Computed values

Q: What does r2SCAN give for tetragonal intermetallic NiPtAu (space group I4mm, no. 107)?
A: The CIE L* is 85, the CIE a* is 0.00, the b* is 2 and the chroma C* is 2.

Q: What does r2SCAN give for orthorhombic intermetallic CoNi3 (space group Pmm2, no. 25)?
A: The CIE L* is 87, the CIE a* is -1, the b* is 2 and the chroma C* is 2.

Q: What does r2SCAN give for hexagonal intermetallic UAuGa (space group P6_3/mmc, no. 194)?
A: The CIE L* is 81, the CIE a* is 1, the b* is 0.00 and the chroma C* is 1.

Task: estimate the r2SCAN result for hexagonal scandium platinum phosphide ScPtP (space group P-6m2, no. 187).
Answer: CIE L* 71, CIE a* -3, b* -2 and chroma C* 4

Task: estimate the r2SCAN result for cubic intermetallic Y7Mg (space group Fm-3m, no. 225).
Answer: CIE L* 80, CIE a* 3, b* 6 and chroma C* 7

Task: estimate the r2SCAN result for orthorhombic intermetallic Ba2Ir4In13 (space group Cmc2_1, no. 36).
Answer: CIE L* 78, CIE a* 0.00, b* 2 and chroma C* 2

Q: What does r2SCAN give for TiFe5 (space group Cmmm)?
A: The CIE L* is 79, the CIE a* is 0.00, the b* is 2 and the chroma C* is 2.

Q: What does r2SCAN give for tetragonal niobium phosphide NbP (space group I4_1md, no. 109)?
A: The CIE L* is 76, the CIE a* is 1, the b* is 4 and the chroma C* is 4.